HSE06 run on orthorhombic VScO2Br2 (space group Pmm2) finished: calculated direct gap Eg^dir = 2.76 eV
HSE06 run on trigonal KTi3Si2O25P6 (space group P-31c) finished: calculated direct gap Eg^dir = 0.20 eV
HSE06 run on YGaO3 (space group R-3c) finished: calculated direct gap Eg^dir = 5.92 eV, calculated band gap in the presence of spin-orbit coupling = 5.92 eV
r²SCAN+U+rVV10 run on monoclinic VBrCl3 (space group P21/m) finished: calculated direct gap Eg^dir = 0.68 eV